With r2SCAN+rVV10, we obtain for Ag2TeS2 (space group C2/m) a volumetric mass density of 6.24 g cm⁻³, an E_compound − E_competing phases of 112 meV/atom, a cohesive energy E_c of 2.97 eV/atom and a total DOS at the Fermi energy of 0.19 per eV per atom.
Calculations on TiMoC2 (space group R-3m) with r2SCAN yield a volumetric mass density of 6.85 g cm⁻³, an E_compound − E_competing phases of 109 meV/atom, a cohesive energy E_c of 6.91 eV/atom and a total DOS at the Fermi energy of 0.31 per eV per atom.
Calculations on CaMo3P (space group P4/nmm) with r2SCAN yield a volumetric mass density of 6.73 g cm⁻³, an E_compound − E_competing phases of 165 meV/atom, a cohesive energy E_c of 4.85 eV/atom and a total DOS at the Fermi energy of 0.49 per eV per atom.
Calculations on YCuO2 (space group Pnnm) with r2SCAN+U yield a volumetric mass density of 5.77 g cm⁻³ and an E_compound − E_competing phases of 144 meV/atom.
Calculations on Zn2BiN (space group Pnma) (spin polarization neglected) with r2SCAN+rVV10 yield a volumetric mass density of 7.88 g cm⁻³, a cohesive energy E_c of 2.59 eV/atom and a total DOS at the Fermi energy of 0.284 per eV per atom.
Calculations on Li2MgB4C4 (space group P21/m) with r2SCAN+rVV10 yield a volumetric mass density of 2.28 g cm⁻³, an E_compound − E_competing phases of 20 meV/atom and a cohesive energy E_c of 5.88 eV/atom.
Calculations on InSnGaOx glass (In:Sn:Ga = 55:28:17) with r2SCAN+rVV10 (remark: a learned potential made the glass) yield a gravimetric density of 6.661 g cm⁻³, an elastic modulus of 116.398 GPa, an average cation coordination number of 5.592, an average bond length d_avg of 2.098 Å and an energy of formation of -1.812 eV/atom.
With r2SCAN, we obtain for Ti2Nb3O7(PO4)3 (space group P2/c) a volumetric mass density of 4.12 g cm⁻³, an E_compound − E_competing phases of 36 meV/atom and a cohesive energy E_c of 6.24 eV/atom.